First-principles data

Compound  Space group  Case  Method  Remark  Formation energy (E_F = E_g/2) [eV]
ScInTe3  Cmc21  Sc vacancy, in the growth that favours it most  r2SCAN+rVV10 with HSE06 band edges  further charges may be stable  1.30